First-principles data

Crystal & Symmetry & System & Functional & Remark & Energy of formation [eV/atom] \\
\hline
Bi2Ti5Sn17O48 & C2/m & - & r²SCANh & - & -2.07 \\
La$_2$Pd$_3$As & No. 69 & - & r²SCAN & - & -1.03 \\
K3Ag2HgF9 & C2/m & - & r²SCAN & - & -2.06 \\
NbMoSi2C4 & P3m1 & P3m1 order with 20% unlike pairs & PET-OMat-S (machine-learned potential) & - & 0.13 \\
BaSrRu$_2$O$_6$ & No. 44 & - & SCAN & doubtful & -2.02 \\
Pd2Ni3In2 & C2/m & - & MACE-MPA-0 (machine-learned potential) & - & -0.17 \\
K$_2$Co$_2$PaO$_6$ & No. 1 & - & r²SCAN+U & - & -2.19 \\
K$_3$TaSe$_4$ & No. 62 & - & r²SCAN+rVV10 & - & -1.32 \\
antiperovskite Y$_3$InC & - & - & r²SCAN & - & -0.69 \\
SrCaRhCu & No. 38 & - & r²SCAN & - & -0.21 \\
SnGeTe$_3$ & No. 162 & - & rVV10 & - & -0.13 \\
lithium aluminum disulfide & No. 122 & - & vdW-DF3-opt1 & - & -1.43 \\
Ba$_2$MgAu & No. 38 & - & LDA & - & -0.37 \\
Ti$_2$PtPd & No. 65 & - & TM & doubtful: it includes the strain energy of another functional's geometry & -0.69 \\
BaMg$_3$Se$_4$ & No. 194 & - & optB88-vdW & - & -1.42 \\
AcCoIO$_6$ & No. 149 & - & r²SCAN & - & -1.60 \\
Nb2PtSe2S4 & C2/m & - & r²SCAN+rVV10 & - & -0.92 \\
InB$_3$O$_6$ & No. 5 & - & r²SCAN & - & -2.37 \\
Ba$_5$Co$_5$O$_{13}$F & No. 9 & - & r²SCAN+U & - & -2.10 \\
Rb$_3$SrCd$_2$F$_9$ & No. 164 & - & r²SCAN & - & -3.01 \\
Nb$_4$SeS$_7$ & No. 164 & - & r²SCAN+rVV10 & - & -1.20 \\
Y$_5$Cu$_2$Al & No. 140 & - & r²SCAN & - & -0.22 \\
HfPtNi4 & F-43m & - & GGA-PBEsol & - & -0.54 \\
ScPtRhZn & No. 119 & - & HSE06 & - & -1.08 \\